DFT results

triclinic C12H8Hg2I4N6 [P-1], (111) facet, I (out of C2N2I) termination above I, Hg, 2 H, H, C2N2 (out of C2N2I) and CN | r²SCAN+rVV10 | calculated Eg(surface): 1.20 eV
trigonal BaGeTeO6 [P-31c], electron carriers | HSE06 + spin-orbit coupling | thermopower at 300 K for a doping level of 1e+18 cm⁻³: -398 μV/K | thermopower at 300 K for a doping level of 1e+19 cm⁻³: -208 μV/K | thermopower at 300 K for a doping level of 1e+20 cm⁻³: -70 μV/K
tetragonal Be2SiTe4 [I-4] | r²SCAN+rVV10 | shear modulus of elasticity: 33 GPa | E-modulus: 79 GPa
monoclinic ZrMo2O8 [C2/m], F incorporated on the O sublattice (FO), Wyckoff site 4i, x = 0.39, y = 0, z = 0.63 | HSE (remark: further charges may be stable) | emission FWHM at 300 K for hole capture in charge state 0: 0.82 eV